Simulation summary

PdRh3Ni4As2P2 (Fmm2) by PBEsol+DMFT => electronic heat capacity coefficient γ 9.74 mJ/(mol K²)